DFT results

| Crystal | Space group | Functional | Cell volume V [Å³] | Number of formula units Z | Volume per atom [Å³] |
|---|---|---|---|---|---|
| Ni4ZrB | P6/mmm | r2SCAN meta-GGA | 137.6 | 2 | 11.47 |